{"compound": "akimotoite (MgSiO3)", "space_group": "R-3", "method": "r2SCAN meta-GGA", "density [g cm⁻³]": 3.81, "signed distance to the hull of all other phases (positive above) [meV/atom]": 109, "cohesion energy [eV/atom]": 5.94, "expt.": "density = 3.8 g/cm³ (akimotoite)"}
{"compound": "TcCoNi", "space_group": "Pnma, orthorhombic", "method": "DFT (PBEsol)", "density [g cm⁻³]": 10.52, "total density of states (TDOS) at EF [per eV per atom]": 0.90}